DFT results

Compound	Space group	System	Functional	Result
CaLaPt2	Amm2	-	r2SCAN	reflectance (450 nm) 50 %; reflectance (550 nm) 47 %; reflectance (633 nm) 46 %; reflectance (650 nm) 47 %
Sn3Si5	R3m	at 2 GPa	HSEsol	volume 24.1 Å³/atom